Calculated properties

HSE06 hybrid DFT run on Tl2MnTi2S6 (C2/m) finished: calculated band gap = 1.14 eV
r2SCAN+D3(BJ) run on Sb2InSn (P4/mmm), -3% biaxial strain in the (001) plane finished: calculated band gap = 0.00 eV